First-principles data

amorphous 94SiO2·6SrO | HSE06 hybrid DFT (remark: a learned potential made the glass) | calculated energy gap including band tails 5.672 eV